{"compound": "Mg4Zn3Ga", "space_group": "No. 166", "method": "r²SCAN", "plasma frequency ω_p [eV]": 8.52, "root mean square (RMS) electron velocity on the Fermi surface [×10⁵ m/s]": 12.9, "product of electrical resistivity ρ and carrier mean free path λ [×10⁻¹⁶ Ω m²]": 8.98, "smallest principal plasma frequency [eV]": 8.51, "max. plasma freq. [eV]": 8.54, "resistivity–mean free path product along the best axis [×10⁻¹⁶ Ω m²]": 8.97}
{"compound": "FeNi9Sn2", "space_group": "No. 123", "method": "r²SCAN", "plasma frequency ω_p [eV]": 2.79, "root mean square (RMS) electron velocity on the Fermi surface [×10⁵ m/s]": 2.88, "product of electrical resistivity ρ and carrier mean free path λ [×10⁻¹⁶ Ω m²]": 24.0, "smallest principal plasma frequency [eV]": 2.40, "max. plasma freq. [eV]": 2.96, "resistivity–mean free path product along the best axis [×10⁻¹⁶ Ω m²]": 21.2}
{"compound": "Hf12ZrN7", "space_group": "No. 148", "method": "r²SCAN", "plasma frequency ω_p [eV]": 2.21, "root mean square (RMS) electron velocity on the Fermi surface [×10⁵ m/s]": 2.24, "product of electrical resistivity ρ and carrier mean free path λ [×10⁻¹⁶ Ω m²]": 24.2, "smallest principal plasma frequency [eV]": 2.05, "max. plasma freq. [eV]": 2.51, "resistivity–mean free path product along the best axis [×10⁻¹⁶ Ω m²]": 19.0}
{"compound": "TiV2Mn3", "space_group": "No. 123", "method": "r²SCAN", "plasma frequency ω_p [eV]": 4.10, "root mean square (RMS) electron velocity on the Fermi surface [×10⁵ m/s]": 4.06, "product of electrical resistivity ρ and carrier mean free path λ [×10⁻¹⁶ Ω m²]": 12.9, "smallest principal plasma frequency [eV]": 3.88, "max. plasma freq. [eV]": 4.21, "resistivity–mean free path product along the best axis [×10⁻¹⁶ Ω m²]": 12.0}
{"compound": "Ba12Pd5O2", "space_group": "No. 12", "method": "r²SCAN", "plasma frequency ω_p [eV]": 1.51, "root mean square (RMS) electron velocity on the Fermi surface [×10⁵ m/s]": 2.98, "product of electrical resistivity ρ and carrier mean free path λ [×10⁻¹⁶ Ω m²]": 68.5, "smallest principal plasma frequency [eV]": 1.02, "max. plasma freq. [eV]": 1.82, "resistivity–mean free path product along the best axis [×10⁻¹⁶ Ω m²]": 48.7}
{"compound": "PdCuGa", "space_group": "No. 12", "method": "r²SCAN", "plasma frequency ω_p [eV]": 6.91, "root mean square (RMS) electron velocity on the Fermi surface [×10⁵ m/s]": 8.73, "product of electrical resistivity ρ and carrier mean free path λ [×10⁻¹⁶ Ω m²]": 9.71, "smallest principal plasma frequency [eV]": 5.60, "max. plasma freq. [eV]": 7.77, "resistivity–mean free path product along the best axis [×10⁻¹⁶ Ω m²]": 8.42}
{"compound": "BiSn4Te5", "space_group": "No. 87", "method": "r²SCAN+rVV10", "plasma frequency ω_p [eV]": 3.92, "root mean square (RMS) electron velocity on the Fermi surface [×10⁵ m/s]": 6.25, "product of electrical resistivity ρ and carrier mean free path λ [×10⁻¹⁶ Ω m²]": 22.2, "smallest principal plasma frequency [eV]": 3.84, "max. plasma freq. [eV]": 3.97, "resistivity–mean free path product along the best axis [×10⁻¹⁶ Ω m²]": 20.5}
{"compound": "Tm3Ni7B2", "space_group": "No. 194", "method": "r²SCAN", "plasma frequency ω_p [eV]": 2.77, "root mean square (RMS) electron velocity on the Fermi surface [×10⁵ m/s]": 2.78, "product of electrical resistivity ρ and carrier mean free path λ [×10⁻¹⁶ Ω m²]": 19.5, "smallest principal plasma frequency [eV]": 2.36, "max. plasma freq. [eV]": 3.45, "resistivity–mean free path product along the best axis [×10⁻¹⁶ Ω m²]": 14.4}
{"compound": "Ag6Ga3Al2", "space_group": "No. 166", "method": "r²SCAN", "plasma frequency ω_p [eV]": 7.63, "root mean square (RMS) electron velocity on the Fermi surface [×10⁵ m/s]": 10.9, "product of electrical resistivity ρ and carrier mean free path λ [×10⁻¹⁶ Ω m²]": 9.66, "smallest principal plasma frequency [eV]": 6.28, "max. plasma freq. [eV]": 8.22, "resistivity–mean free path product along the best axis [×10⁻¹⁶ Ω m²]": 8.19}
{"compound": "MgCo3Si7", "space_group": "No. 167", "method": "r²SCAN", "plasma frequency ω_p [eV]": 2.95, "root mean square (RMS) electron velocity on the Fermi surface [×10⁵ m/s]": 3.97, "product of electrical resistivity ρ and carrier mean free path λ [×10⁻¹⁶ Ω m²]": 23.3, "smallest principal plasma frequency [eV]": 2.56, "max. plasma freq. [eV]": 3.12, "resistivity–mean free path product along the best axis [×10⁻¹⁶ Ω m²]": 20.6}
{"compound": "V2CoPd9", "space_group": "No. 123", "method": "r²SCAN", "plasma frequency ω_p [eV]": 3.35, "root mean square (RMS) electron velocity on the Fermi surface [×10⁵ m/s]": 2.51, "product of electrical resistivity ρ and carrier mean free path λ [×10⁻¹⁶ Ω m²]": 12.2, "smallest principal plasma frequency [eV]": 2.02, "max. plasma freq. [eV]": 3.84, "resistivity–mean free path product along the best axis [×10⁻¹⁶ Ω m²]": 9.44}
{"compound": "Zr2Rh2In", "space_group": "No. 127", "method": "r²SCAN", "plasma frequency ω_p [eV]": 3.96, "root mean square (RMS) electron velocity on the Fermi surface [×10⁵ m/s]": 4.40, "product of electrical resistivity ρ and carrier mean free path λ [×10⁻¹⁶ Ω m²]": 14.7, "smallest principal plasma frequency [eV]": 3.82, "max. plasma freq. [eV]": 4.22, "resistivity–mean free path product along the best axis [×10⁻¹⁶ Ω m²]": 14.5}
{"compound": "CaCu8As4", "space_group": "No. 87", "method": "r²SCAN", "plasma frequency ω_p [eV]": 3.33, "root mean square (RMS) electron velocity on the Fermi surface [×10⁵ m/s]": 4.59, "product of electrical resistivity ρ and carrier mean free path λ [×10⁻¹⁶ Ω m²]": 21.8, "smallest principal plasma frequency [eV]": 2.47, "max. plasma freq. [eV]": 4.58, "resistivity–mean free path product along the best axis [×10⁻¹⁶ Ω m²]": 12.1}
{"compound": "YCo4Zn8", "space_group": "No. 139", "method": "r²SCAN", "plasma frequency ω_p [eV]": 3.98, "root mean square (RMS) electron velocity on the Fermi surface [×10⁵ m/s]": 4.72, "product of electrical resistivity ρ and carrier mean free path λ [×10⁻¹⁶ Ω m²]": 16.7, "smallest principal plasma frequency [eV]": 3.21, "max. plasma freq. [eV]": 4.31, "resistivity–mean free path product along the best axis [×10⁻¹⁶ Ω m²]": 14.3}
{"compound": "Sc2PdAl", "space_group": "No. 225", "method": "r²SCAN", "plasma frequency ω_p [eV]": 5.02, "root mean square (RMS) electron velocity on the Fermi surface [×10⁵ m/s]": 5.54, "product of electrical resistivity ρ and carrier mean free path λ [×10⁻¹⁶ Ω m²]": 11.3}
{"compound": "TiNbMnRh", "space_group": "No. 99", "method": "r²SCAN", "plasma frequency ω_p [eV]": 3.20, "root mean square (RMS) electron velocity on the Fermi surface [×10⁵ m/s]": 3.63, "product of electrical resistivity ρ and carrier mean free path λ [×10⁻¹⁶ Ω m²]": 19.0, "smallest principal plasma frequency [eV]": 1.14, "max. plasma freq. [eV]": 3.84, "resistivity–mean free path product along the best axis [×10⁻¹⁶ Ω m²]": 13.2}
{"compound": "FeRu4Ir4", "space_group": "No. 139", "method": "r²SCAN", "plasma frequency ω_p [eV]": 5.07, "root mean square (RMS) electron velocity on the Fermi surface [×10⁵ m/s]": 3.81, "product of electrical resistivity ρ and carrier mean free path λ [×10⁻¹⁶ Ω m²]": 8.23, "smallest principal plasma frequency [eV]": 4.81, "max. plasma freq. [eV]": 5.56, "resistivity–mean free path product along the best axis [×10⁻¹⁶ Ω m²]": 6.89}
{"compound": "Chevrel phase TmMo6Se8", "method": "r²SCAN", "plasma frequency ω_p [eV]": 1.26, "root mean square (RMS) electron velocity on the Fermi surface [×10⁵ m/s]": 1.55, "product of electrical resistivity ρ and carrier mean free path λ [×10⁻¹⁶ Ω m²]": 51.3, "smallest principal plasma frequency [eV]": 0.86, "max. plasma freq. [eV]": 1.80, "resistivity–mean free path product along the best axis [×10⁻¹⁶ Ω m²]": 25.3}
{"compound": "Ca3Au3Al", "space_group": "No. 12", "method": "r²SCAN", "plasma frequency ω_p [eV]": 3.42, "root mean square (RMS) electron velocity on the Fermi surface [×10⁵ m/s]": 4.46, "product of electrical resistivity ρ and carrier mean free path λ [×10⁻¹⁶ Ω m²]": 20.6, "smallest principal plasma frequency [eV]": 2.35, "max. plasma freq. [eV]": 4.12, "resistivity–mean free path product along the best axis [×10⁻¹⁶ Ω m²]": 14.1}
{"compound": "Ca4ZnGa", "space_group": "No. 123", "method": "r²SCAN", "plasma frequency ω_p [eV]": 3.94, "root mean square (RMS) electron velocity on the Fermi surface [×10⁵ m/s]": 4.98, "product of electrical resistivity ρ and carrier mean free path λ [×10⁻¹⁶ Ω m²]": 17.7, "smallest principal plasma frequency [eV]": 3.79, "max. plasma freq. [eV]": 4.02, "resistivity–mean free path product along the best axis [×10⁻¹⁶ Ω m²]": 17.5}
{"compound": "HoPtGe2", "space_group": "Immm", "method": "r²SCAN", "plasma frequency ω_p [eV]": 3.43, "root mean square (RMS) electron velocity on the Fermi surface [×10⁵ m/s]": 5.67, "product of electrical resistivity ρ and carrier mean free path λ [×10⁻¹⁶ Ω m²]": 25.8, "smallest principal plasma frequency [eV]": 2.41, "max. plasma freq. [eV]": 4.20, "resistivity–mean free path product along the best axis [×10⁻¹⁶ Ω m²]": 18.4}
{"compound": "BaSrAu10", "space_group": "No. 47", "method": "r²SCAN", "plasma frequency ω_p [eV]": 5.37, "root mean square (RMS) electron velocity on the Fermi surface [×10⁵ m/s]": 8.06, "product of electrical resistivity ρ and carrier mean free path λ [×10⁻¹⁶ Ω m²]": 14.9, "smallest principal plasma frequency [eV]": 4.29, "max. plasma freq. [eV]": 6.99, "resistivity–mean free path product along the best axis [×10⁻¹⁶ Ω m²]": 9.84}
{"compound": "TiAgB", "space_group": "No. 164", "method": "r²SCAN", "plasma frequency ω_p [eV]": 2.30, "root mean square (RMS) electron velocity on the Fermi surface [×10⁵ m/s]": 2.51, "product of electrical resistivity ρ and carrier mean free path λ [×10⁻¹⁶ Ω m²]": 25.8, "smallest principal plasma frequency [eV]": 1.76, "max. plasma freq. [eV]": 2.53, "resistivity–mean free path product along the best axis [×10⁻¹⁶ Ω m²]": 21.8}
{"compound": "ScTi2B6", "space_group": "P6/mmm", "method": "r²SCAN", "plasma frequency ω_p [eV]": 5.05, "root mean square (RMS) electron velocity on the Fermi surface [×10⁵ m/s]": 6.75, "product of electrical resistivity ρ and carrier mean free path λ [×10⁻¹⁶ Ω m²]": 13.2, "smallest principal plasma frequency [eV]": 4.72, "max. plasma freq. [eV]": 5.21, "resistivity–mean free path product along the best axis [×10⁻¹⁶ Ω m²]": 12.4}